Formula	Space group	Method	Remark	Result
NpNa4O5	I4/m	Boltzmann equation in r2SCAN+rVV10	without scattering by spins	anisotropy factor κ_lat(max)/κ_lat(min) at room temperature from the BTE with the r2SCAN meta-GGA 1.58; lowest directional κL at room temperature (r2SCAN, phonon BTE) 5.58 W/mK; isotropically averaged lattice contribution to the thermal conductivity at room temperature (vdW-corrected r2SCAN) 6.66 W/mK
AlGd3O	Pm-3m	Boltzmann equation in r2SCAN	without scattering by electrons or spins; metallic, and in good metals electrons carry most of the heat; the lattice part leaves out scattering by electrons, so may be too high	anisotropy factor κ_lat(max)/κ_lat(min) at room temperature from the BTE with the r2SCAN meta-GGA 1.00; lowest directional κL at room temperature (r2SCAN, phonon BTE) 7.33 W/mK; average lattice thermal conductivity at room temperature (r2SCAN) 7.3 W/mK
In4CdSb4S	R3m	Boltzmann equation in r2SCAN+rVV10	without scattering by electrons	anisotropy factor κ_lat(max)/κ_lat(min) at room temperature from the BTE with the r2SCAN meta-GGA 1.13; lowest directional κL at room temperature (r2SCAN, phonon BTE) 4.87 W/mK; isotropically averaged lattice contribution to the thermal conductivity at room temperature (vdW-corrected r2SCAN) 5.28 W/mK
SrCaCoN2	C2/m	Boltzmann equation in r2SCAN	without scattering by spins	anisotropy factor κ_lat(max)/κ_lat(min) at room temperature from the BTE with the r2SCAN meta-GGA 1.93; lowest directional κL at room temperature (r2SCAN, phonon BTE) 4.44 W/mK; average lattice thermal conductivity at room temperature (r2SCAN) 6.72 W/mK
Mg2ZnS3	Cc	Boltzmann equation in r2SCAN	-	anisotropy factor κ_lat(max)/κ_lat(min) at room temperature from the BTE with the r2SCAN meta-GGA 1.20; lowest directional κL at room temperature (r2SCAN, phonon BTE) 11.65 W/mK; mean phonon Γ/ω (r2SCAN, 300 K) 0.9 %; directionally averaged lattice thermal conductivity κL at room temperature from the r2SCAN phonon BTE 12.81 W/mK
BiGa8As7	F-43m	Boltzmann equation in r2SCAN	-	anisotropy factor κ_lat(max)/κ_lat(min) at room temperature from the BTE with the r2SCAN meta-GGA 1.00; lowest directional κL at room temperature (r2SCAN, phonon BTE) 18.58 W/mK; average relative linewidth ⟨Γ/ω⟩ at room temperature from the r2SCAN phonon Boltzmann equation 0.50 %; directionally averaged lattice thermal conductivity κL at room temperature from the r2SCAN phonon BTE 18.58 W/mK; mean phonon thermal conductivity κph at room temperature and 20 nm grain size calculated with the r2SCAN functional 3.99 W/mK
Th3PtTe2	C2/m	Boltzmann equation in r2SCAN+rVV10	without scattering by electrons; metallic, and in good metals electrons carry most of the heat; the lattice part leaves out scattering by electrons, so may be too high	anisotropy factor κ_lat(max)/κ_lat(min) at room temperature from the BTE with the r2SCAN meta-GGA 1.38; lowest directional κL at room temperature (r2SCAN, phonon BTE) 3.70 W/mK; isotropically averaged lattice contribution to the thermal conductivity at room temperature (vdW-corrected r2SCAN) 4.29 W/mK
ordered Mg0.2Zn0.8Te	P3m1	Boltzmann equation in r2SCAN+rVV10	-	anisotropy factor κ_lat(max)/κ_lat(min) at room temperature from the BTE with the r2SCAN meta-GGA 1.65; lowest directional κL at room temperature (r2SCAN, phonon BTE) 7.53 W/mK; average relative linewidth ⟨Γ/ω⟩ at room temperature from the r2SCAN phonon Boltzmann equation 1.03 %; isotropically averaged lattice contribution to the thermal conductivity at room temperature (vdW-corrected r2SCAN) 10.8 W/mK
Zr2N2Po	P63/mmc	Boltzmann equation in r2SCAN	without scattering by electrons; metallic, and in good metals electrons carry most of the heat; the lattice part leaves out scattering by electrons, so may be too high	anisotropy factor κ_lat(max)/κ_lat(min) at room temperature from the BTE with the r2SCAN meta-GGA 2.42; lowest directional κL at room temperature (r2SCAN, phonon BTE) 5.80 W/mK; directionally averaged lattice thermal conductivity κL at room temperature from the r2SCAN phonon BTE 11.31 W/mK
ScCuKTe3	Cmcm	Boltzmann equation in r2SCAN	without scattering by electrons; metallic, and in good metals electrons carry most of the heat; the lattice part leaves out scattering by electrons, so may be too high	anisotropy factor κ_lat(max)/κ_lat(min) at room temperature from the BTE with the r2SCAN meta-GGA 5.59; κ_lat along the lowest-conductivity axis (T = 300 K, r²SCAN) 0.319 W/mK; directionally averaged lattice thermal conductivity κL at room temperature from the r2SCAN phonon BTE 1.02 W/mK